DFT results

compound, symmetry, case, method, remark, result
InSiO3, P-31m, V_{Si}, r²SCAN with HSE06 band edges, further charges may be stable, emission FWHM at 300 K for hole capture in charge state -3 0.43 eV
ordered Ga0.25Al1.75O3, R-3, "V_{Al}, frac. coords [0.0, 0.5, 0.15], Wyckoff symbol 18f", r²SCAN with HSE06 band edges, -, "spectral width of the emission at T = 300 K (e⁻ capture, initial q = -2) 0.85 eV"
Ca4Si2O7F2, P21/c, "Al_{Si}, Wyckoff 4e, x = 0.23, y = 0.19, z = 0.63", r²SCAN with HSE06 band edges, -, "spectral width of the emission at T = 300 K (e⁻ capture, initial q = 0) 0.77 eV"
La4N2Se3, C2/c, C on N's site, r²SCAN+rVV10 with HSE06 band edges, -, emission FWHM at 300 K for hole capture in charge state -1 0.36 eV
ordered Hg0.25Zn0.75Se, Pmn21, Se_{Hg}, r²SCAN+rVV10 with HSE06 band edges, further charges may be stable, emission FWHM at 300 K for hole capture in charge state -2 0.37 eV
Mg5Se4S, Immm, interstitial S, r²SCAN with HSE06 band edges, -, "spectral width of the emission at T = 300 K (e⁻ capture, initial q = +1) 0.38 eV"
HoCuS2, Pnma, interstitial Ho, r²SCAN with HSE06 band edges, -, emission FWHM at 300 K for hole capture in charge state +2 0.34 eV
SrMgB2O5, P21/c, "V_{B}, Wyckoff 4e, x = 0.18, y = 0.09, z = 0.43", r²SCAN with HSE06 band edges, -, emission FWHM at 300 K for hole capture in charge state -2 0.89 eV